Task: estimate the r2SCAN result for CaTaRu2 (space group P4/mmm).
Answer: average Bader volume of Ca 12.5 Å3, average Bader volume of Ta 13.3 Å3 and average Bader volume of Ru 22.1 Å3